Computed values

RuC4O4 (Ibam)
functional: a fit to the RPA's screening (on r2SCAN's bands)
inverse range of the dielectric screening: 1.25 Å⁻¹